DFT results

## BiTeCl (bismuth tellurochloride) (space group P6_3mc)
r2SCAN+rVV10 results
relaxation strain of the exfoliated layer: 0.0 %
d_interlayer (bulk): 6.31 Å
nearest atom-pair distance across the interlayer gap: 3.80 Å

## Zr2PSe2 (space group R-3m)
r2SCAN+rVV10 results
relaxation strain of the exfoliated layer: 0.0 %
d_interlayer (bulk): 9.27 Å
nearest atom-pair distance across the interlayer gap: 3.69 Å